formula	space group	functional	bulk modulus [GPa]
MgCu2O4	I41/a	r²SCAN	145